Calculated properties

Compound & Symmetry & Case & Method & Result \\
\hline
Ba2PbSb2 & Immm, orthorhombic & - & r2SCAN+rVV10 & width of the hyperbolic range of photon energy 0.00 eV; chroma C* 5; lightness L* 70; redness a* 4; yellowness b* -3; least plasma energy over polarisations 1.96 eV \\
NaUOsO6 & P2_1, monoclinic & - & r2SCAN meta-GGA & volume 13.5 Å³/atom \\
Li2AlZn & Pmma & 2 + 2 superlattice & GGA-PBEsol & mean distance from Zn to its 8 nearest neighbours 2.640 Å \\
hcp Cd & - & - & r2SCAN meta-GGA & resistivity times mean free path, ρλ (in the basal plane) 13.52 10⁻¹⁶ Ω m²; resistivity times mean free path, ρλ (along c) 12.10 10⁻¹⁶ Ω m² \\
SnSe doped to 10^19.9 cm⁻³ with sodium and grown at 700 °C with the anion chemical potential a fraction 1 of the way from the anion-poor to the anion-rich limit & - & - & VASP (PBEsol with hybrid band edges) & log10 of the holes per cm³ 19.98; log10 of the compensating charge per cm³ 16.3; log10 of the solubility per cm³ 20.44; supersaturation -0.236 eV \\
ScTh2TaO8 & P2, monoclinic & - & r2SCAN meta-GGA & formation energy -3.80 eV/atom \\
InBN2 & P-4m2 & -1% biaxial strain in the (001) plane & B3LYP & calculated smallest direct gap 2.437 eV \\
CsYMgTe2S & Cmcm, orthorhombic & - & r2SCAN+rVV10 & formation energy -1.64 eV/atom \\
LuScP2O8 & I-4m2, tetragonal & - & AM05 & formation energy -3.07 eV/atom \\
AgHgGaSe3 & C222_1, orthorhombic & - & r2SCAN+rVV10 & net magnetic moment 0.00 μB/atom \\
RbPrO2 & Cmcm & - & r2SCAN meta-GGA & density 5.33 g/cm³ \\
ordered SrHf0.5Zr0.5O3 & P4/mbm, tetragonal & +2.4% equibiaxial strain in (001) & GGA-PBE & volume 14.6 Å³/atom \\